DFT results

| crystal | symmetry | theory | E_form [eV atom⁻¹] |
|---|---|---|---|
| LiZn2Ge | Fm-3m | r2SCAN | 0.0 |